Computed values

rhombohedral Ni3Se2(11-20) deposited on tetragonal ZnGeAs2(101) was studied in r2SCAN+rVV10 with HSE06 band edges (remark: this method failed a lab check: a barrier's change between two metals on one substrate), where its Schottky barrier height for electrons equals 0.706 eV and its Schottky barrier height for holes equals 0.316 eV.
Within r2SCAN with HSE06 band edges, a PdTe2 contact on Cd2SeTe(001) (remark: this method failed its lab check) is found to have a Schottky barrier height for electrons of 0.52 eV and a Schottky barrier height for holes of 0.58 eV.
Within r2SCAN+rVV10 with HSE06 band edges, tetragonal Hf2Si(101) deposited on hexagonal WSe2(0001) (remark: this method failed a lab check: a barrier's change between two metals on one substrate) is found to have a Schottky barrier height for electrons of 0.508 eV and a Schottky barrier height for holes of 0.908 eV.
Experiment gives Mo on GaAs a Schottky barrier for electrons of 0.98 eV (298 K, sputtered contact, as-deposited, heavily doped n-type, C-V) and a Schottky barrier for holes of 0.575 eV (p++ heavily doped). Within r2SCAN with HSE06 band edges, a Mo contact on GaAs(100) (remark: this method failed a lab check: a barrier's change between two contacts on one III–V crystal; this method failed a lab check: a barrier's change between two nitrides or other such compounds on Si or Ge) is found to have a Schottky barrier height for electrons of 0.719 eV and a Schottky barrier height for holes of 0.507 eV.
Within r2SCAN+rVV10 with HSE06 band edges, hexagonal Co(0001) deposited on hexagonal Al5C3N(0001) (remark: this method failed a lab check: a barrier's change between two metals on one substrate) is found to have a Schottky barrier height for electrons of 0.653 eV and a Schottky barrier height for holes of 1.65 eV.
Within r2SCAN with HSE06 band edges, ZrSi2 on AlN(000-1) (remark: this method failed its lab check) is found to have a Schottky barrier height for electrons of 2.38 eV and a Schottky barrier height for holes of 3.22 eV.
Within r2SCAN+rVV10 with HSE06 band edges, tetragonal Ta2Ni(110) deposited on tetragonal ZrO2(001) (remark: this method failed a lab check: a barrier's change between two metals on one substrate) is found to have a Schottky barrier height for electrons of 1.04 eV and a Schottky barrier height for holes of 4.65 eV.
Pb(111) on Sc2Si2O7(110) (thortveitite structure) was studied in r2SCAN+rVV10 with HSE06 band edges, where its Schottky barrier height for electrons equals 1.78 eV.